Computed values

When In4N3P in Cm is calculated with PET-MAD-S 1.6 (machine-learned potential), the energy relative to the Pm order is -4.699 meV/atom.